Simulation summary

DFT-r2SCAN gives Y2Cu3Zn4 [Fmmm] a resistivity–mean free path product along the worst axis of 22.7 ×10⁻¹⁶ Ω m². DFT-r2SCAN gives ZrTi2InN [P4/mmm] a resistivity–mean free path product along the worst axis of 35.3 ×10⁻¹⁶ Ω m². DFT-r2SCAN gives TaNbAl6 [P4/mmm] a resistivity–mean free path product along the worst axis of 77.2 ×10⁻¹⁶ Ω m². DFT-r2SCAN predicts that Ca2LaZn2 [P4/mbm] has a resistivity–mean free path product along the worst axis of 22.1 ×10⁻¹⁶ Ω m². DFT-r2SCAN gives YAg2Sn2 [P4/nmm] a resistivity–mean free path product along the worst axis of 106 ×10⁻¹⁶ Ω m². DFT-r2SCAN gives CaPdCuAs2 [I-4m2] a resistivity–mean free path product along the worst axis of 20.7 ×10⁻¹⁶ Ω m². DFT-r2SCAN gives Ag5Zn4In [P4/mmm] a resistivity–mean free path product along the worst axis of 13.1 ×10⁻¹⁶ Ω m². DFT-r2SCAN predicts that V9Cu [Cmmm] has a resistivity–mean free path product along the worst axis of 13.2 ×10⁻¹⁶ Ω m². DFT-r2SCAN gives Ba2Pd2Au15 [R-3m] a resistivity–mean free path product along the worst axis of 22.4 ×10⁻¹⁶ Ω m². DFT-r2SCAN gives Mg3Ni6Si5 [Pmmn] a resistivity–mean free path product along the worst axis of 23.4 ×10⁻¹⁶ Ω m². DFT-r2SCAN gives Sc2MnGa8 [P4/mmm] a resistivity–mean free path product along the worst axis of 29.9 ×10⁻¹⁶ Ω m². DFT-r2SCAN gives Mo5SiP2 [Immm] a resistivity–mean free path product along the worst axis of 27.1 ×10⁻¹⁶ Ω m². r2SCAN+U+rVV10 gives Co2PuI8 [P-1] a resistivity–mean free path product along the worst axis of 309 ×10⁻¹⁶ Ω m² and a spin polarization of the current of 100 %. DFT-r2SCAN predicts that SrFeCoP2 [I-4m2] has a resistivity–mean free path product along the worst axis of 46.4 ×10⁻¹⁶ Ω m². DFT-r2SCAN predicts that tetragonal Nb5Ge3 has a resistivity–mean free path product along the worst axis of 26.3 ×10⁻¹⁶ Ω m². r2SCAN+rVV10 gives La3SbTe2 [C2/c] a resistivity–mean free path product along the worst axis of 21.2 ×10⁻¹⁶ Ω m². DFT-r2SCAN predicts that LaCo2B2N [I4/mmm] has a resistivity–mean free path product along the worst axis of 30.0 ×10⁻¹⁶ Ω m². r2SCAN+rVV10 gives PtBi4 [I41/a] a resistivity–mean free path product along the worst axis of 23.4 ×10⁻¹⁶ Ω m². DFT-r2SCAN gives Ni6SnAs [P4/mmm] a resistivity–mean free path product along the worst axis of 22.8 ×10⁻¹⁶ Ω m². DFT-r2SCAN gives MgRh4Sn2 [R-3m] a resistivity–mean free path product along the worst axis of 14.1 ×10⁻¹⁶ Ω m². DFT-r2SCAN predicts that BaAuGa2Ge [P4mm] has a resistivity–mean free path product along the worst axis of 41.1 ×10⁻¹⁶ Ω m². DFT-r2SCAN gives Nb4C2BiS [P-6m2] a resistivity–mean free path product along the worst axis of 22.1 ×10⁻¹⁶ Ω m². DFT-r2SCAN predicts that Zr3Ir2PdAl3 [P-62m] has a resistivity–mean free path product along the worst axis of 59.9 ×10⁻¹⁶ Ω m². DFT-r2SCAN predicts that LiYbGaF6 [P-31c] has a resistivity–mean free path product along the worst axis of 184 ×10⁻¹⁶ Ω m². DFT-r2SCAN gives TmTiGe [P4/nmm] a resistivity–mean free path product along the worst axis of 69.5 ×10⁻¹⁶ Ω m² and a spin polarization of the current of -10 %. r2SCAN+rVV10 predicts that SrRuP [P4/nmm] has a resistivity–mean free path product along the worst axis of 39.6 ×10⁻¹⁶ Ω m². DFT-r2SCAN gives Pt15Zn4Sb [P4/mmm] a resistivity–mean free path product along the worst axis of 24.7 ×10⁻¹⁶ Ω m². DFT-r2SCAN gives SrAg2P2 [I4/mmm] a resistivity–mean free path product along the worst axis of 54.8 ×10⁻¹⁶ Ω m². DFT-r2SCAN gives TaO2 [I41/amd] a resistivity–mean free path product along the worst axis of 65.4 ×10⁻¹⁶ Ω m². DFT-r2SCAN predicts that YPdAl4Ge2 [R-3m] has a resistivity–mean free path product along the worst axis of 70.6 ×10⁻¹⁶ Ω m². DFT-r2SCAN predicts that SmPtGa [Pnma] has a resistivity–mean free path product along the worst axis of 24.0 ×10⁻¹⁶ Ω m². DFT-r2SCAN gives YZn4 [I4/mmm] a resistivity–mean free path product along the worst axis of 10.4 ×10⁻¹⁶ Ω m².